## mullite-type Bi$_{2}$Ga$_{4}$O$_{9}$
the RPA on formation and cohesion (on r²SCAN's orbitals) results
atomisation energy per atom within the random phase approximation (RPA): 4.41 eV per atom
E$_{f}$ (RPA): -1.88 eV per atom

## calcite-type FeBO$_{3}$
the RPA on formation and cohesion (on r²SCAN's orbitals) results
atomisation energy per atom within the random phase approximation (RPA): 5.58 eV per atom
E$_{f}$ (RPA): -2.15 eV per atom